| Compound | Space group | Method | Remark | Magnetic moment [μB per formula unit] |
|---|---|---|---|---|
| SmCu(CN₂)₂ | Pbcn | DFT-r2SCAN | 4f moments left out | 0.00 |